Crystal & Symmetry & System & Method & Remark & Result \\
\hline
PbMnSBr2 & Pnma & - & r2SCAN+U+rVV10 & - & computed Eg (direct) 3.00 eV \\
YPd2ZnGa2 & P-3m1 & - & r2SCAN meta-GGA & - & Vzz(Ga) 1.75 ×10²¹ V/m²; EFG asymmetry parameter η at the Ga site 0.00; absolute value of eQV_zz/h at the gallium nucleus 7.23 MHz; maximum gallium nuclear quadrupole resonance (NQR) frequency 3.62 MHz \\
Li2PuI6 & P-31m & - & r2SCAN+rVV10 & - & E_coh 2.98 eV/atom; crystal density 5.27 g/cm3; SOC-corrected formation energy -1.236 eV/atom \\
K6HgBr8 & R-3 & - & r2SCAN+rVV10 & - & computed Eg (direct) 2.83 eV; computed band gap with SOC 2.72 eV \\
SrZnOSe & P63mc & electrons in the conduction band & r2SCAN with spin–orbit coupling & - & Seebeck coefficient at 300 K and a carrier concentration of 1e+18 cm⁻³ -305 μV K⁻¹; Seebeck coefficient at 300 K and a carrier concentration of 1e+19 cm⁻³ -130 μV K⁻¹; Seebeck coefficient at 300 K and a carrier concentration of 1e+20 cm⁻³ -36 μV K⁻¹ \\
MgP4O11 (magnesium ultraphosphate) & Cmce & - & r2SCAN meta-GGA & - & Bader partial charge averaged over Mg sites 1.81 e; Bader partial charge averaged over P sites 3.88 e; Bader partial charge averaged over O sites -1.58 e \\
SrCrSeO6 & C2 & - & r2SCAN meta-GGA & - & E_f -1.84 eV/atom \\
β-nickel monoaluminide & - & dilute Cu dopant & r2SCAN meta-GGA & it replaces Ni & dissolution enthalpy under solute-saturated conditions 0.03 eV; change in volume on solute incorporation 2.0 Å³ per solute atom \\
Ga2Te3 (gallium(III) telluride) & Cc & - & r2SCAN and r2SCAN+rVV10 & - & max. polar LO freq. 242 cm⁻¹ \\
FeCu4ZnAl2 & P4/mmm & - & r2SCAN meta-GGA & - & E_f -0.13 eV/atom \\
BiScS3 & P21/m & - & r2SCAN+rVV10 & - & energy spacing of the two uppermost valence bands 0.34 eV \\
C2H9Ag2N2S3Sb & Pc & - & r2SCAN and r2SCAN+rVV10 & signs depend on the cell's orientation & r11 3.16 pm/V; r31 2.54 pm/V; r53 1.67 pm/V; r62 -0.48 pm/V; r13 0.39 pm/V; r51 -0.37 pm/V \\
hexagonal InN (10-10) with a tetragonal LuPO4 (100) overlayer & - & - & r2SCAN+rVV10 & - & work of separation 0.813 J m-2; shortest distance across the interface 2.31 Å; interfacial dipole 0.176 eV \\
SrPtSi3 & I4mm & - & r2SCAN meta-GGA & - & D(EF) 0.29 per eV per atom \\
Ta3V2C5(110) & I4/mmm & 4.3 Å film & HSE06 hybrid DFT & - & work function 3.30 eV \\
KB3H8 & P21/m & electrons & r2SCAN with spin–orbit coupling & - & maximum power factor divided by relaxation time at 300 K 27 ×10¹⁰ W/(m K² s); maximum power factor divided by relaxation time at 600 K 46 ×10¹⁰ W/(m K² s); maximum power factor divided by relaxation time at 900 K 55 ×10¹⁰ W/(m K² s) \\
(In2O3)0.518(Ga2O3)0.268(SnO2)0.214 glass & - & - & r2SCAN+rVV10 & a learned potential made the glass & amorphous limit of thermal conductivity (Cahill–Pohl) at 300 K 0.92 W/m-K; high-temperature limit of the Cahill-Pohl minimum thermal conductivity 1.0 W/m-K; longitudinal wave velocity 5.07 km s⁻¹; transverse speed of sound 2.55 km s⁻¹ \\
Zr3Ni4Si2 & P-62m & - & r2SCAN meta-GGA & - & R at λ = 450 nm 46 %; R at λ = 550 nm 61 %; R at λ = 633 nm 57 %; R at λ = 650 nm 56 % \\
YWB4 & Pbam & - & Boltzmann equation in r2SCAN & - & r2SCAN BTE coherent share of κ_lat at 300 K 0.57 %; ratio of largest to smallest principal lattice thermal conductivity at 300 K from the phonon Boltzmann equation at the r²SCAN level 1.63; minimum principal component of κph(300 K) from the BTE at the r²SCAN level 33.20 W/m-K; average phonon linewidth-to-frequency ratio at 300 K from the Boltzmann transport equation with r2SCAN 0.36 %; directionally averaged lattice thermal conductivity κL at 300 K from the r2SCAN phonon BTE 41.40 W/m-K \\
Zn3BeSe4 & I-42m & - & r2SCAN meta-GGA & - & highest thickness-shear piezoelectric coupling K² 0.0 %; maximum e31,f 0.04 C m⁻²; maximum energy harvesting figure of merit 0 GPa \\
Ca4BiNTe & Cmcm & - & r2SCAN+rVV10 & - & average on-site force constant of Ca 85 N/m; average on-site force constant of Bi 77 N/m; average on-site force constant of N 124 N/m; average on-site force constant of Te 63 N/m \\
Cu5Al4 & I4/mmm & -1% uniaxial strain along [100] & r2SCAN meta-GGA & - & cell length c 3.757 Å; crystal density 6.118 g/cm3; average nearest-neighbour interatomic distance 2.535 Å; minimum distance from Cu to its nearest neighbors 2.491 Å; longest Cu bond length in the first coordination shell 2.641 Å; avg. transverse strain εT 0.367 % \\
Mn5Fe3 & Cmmm & - & r2SCAN meta-GGA & - & absorption cross section per particle volume (C_abs/V) for a small sphere immersed in water, 400 to 700 nm 11 μm²/μm³; absorption cross section per particle volume (C_abs/V) for a small sphere immersed in water, 700 to 1350 nm 3.0 μm²/μm³ \\
YPt5 & F-43m & - & DFT (PBEsol) & - & atomic volume 17.0 Å³/atom \\